Calculated properties

| formula | symmetry | functional | result |
|---|---|---|---|
| Ba2LaTaO6 | R-3, no. 148 | PW91 | volume of the unit cell (hexagonal axes, Z = 3) 493.1 Å³ |
| gallium nitride | P4_2/mnm, no. 136 | r²SCAN | unit-cell volume (8 atoms) 95.16 Å³ |